Computed values

* La2 Pt1 Te1 in R3̄m, no. 166: r²SCAN+rVV10 hull distance 34 meV per atom, E_coh 5.78 eV per atom, total DOS at the Fermi energy 0.41 per eV per atom, unrenormalized Sommerfeld coefficient γ0 3.84 mJ/(mol K²), calculated density 8.11 g/cm3, heat of formation with spin-orbit effects included -1.491 eV per atom
* Cl3 Nd3 O6 U1 in P6₃/m, no. 176: r2SCAN meta-GGA heat capacity Cv at 50 K 69 J/(mol K), heat capacity Cv at 100 K 151 J/(mol K), heat capacity Cv at 200 K 238 J/(mol K), heat capacity Cv at 298 K 276 J/(mol K), heat capacity Cv at 600 K 311 J/(mol K), heat capacity Cv at 1000 K 318 J/(mol K)
* CaAgO2 in Cmme: r2SCAN meta-GGA hull distance 6 meV per atom, E_coh 4.39 eV per atom, total DOS at the Fermi energy 0.18 per eV per atom, unrenormalized Sommerfeld coefficient γ0 1.72 mJ/(mol K²), calculated density 5.63 g/cm3
* Ta2AlB6 in P6/mmm: r2SCAN meta-GGA hull distance 110 meV per atom, E_coh 6.73 eV per atom, total DOS at the Fermi energy 0.22 per eV per atom, unrenormalized Sommerfeld coefficient γ0 4.68 mJ/(mol K²), calculated density 9.44 g/cm3, heat of formation with spin-orbit effects included -0.436 eV per atom
* CaPt3Ga4 in P4/mmm: r2SCAN meta-GGA hull distance 45 meV per atom, E_coh 4.60 eV per atom, total DOS at the Fermi energy 0.42 per eV per atom, unrenormalized Sommerfeld coefficient γ0 8.00 mJ/(mol K²), calculated density 10.16 g/cm3, heat of formation with spin-orbit effects included -0.771 eV per atom
* Al9 Fe2 in P2₁/c, no. 14: PBEsol+DMFT Sommerfeld coefficient γ 16.71 mJ/(mol K²)
* Mn2Ni9Ga in P4/mmm: r2SCAN meta-GGA hull distance 3 meV per atom, E_coh 4.49 eV per atom, total DOS at the Fermi energy 0.52 per eV per atom, unrenormalized Sommerfeld coefficient γ0 14.6 mJ/(mol K²), calculated density 8.80 g/cm3
* Al3 Ta1 in P4/mmm, no. 123: r2SCAN meta-GGA lowest q = 0 optical phonon frequency ν_opt (minus sign if imaginary) 91.69 cm-1, isotropically averaged linear thermal expansion coefficient (TEC) at 300 K 10.88 ppm/K, linear thermal expansivity normal to the c-axis at 300 K 11.11 ppm/K, linear expansion coefficient α∥c at 300 K 10.40 ppm/K, Grüneisen γ(300 K) 1.673, Cp (300 K) 93.08 J/(mol K) [observed: Al3 Ta1 (I4/mmm): linear thermal expansion coefficient = 11.7 10⁻⁶/K]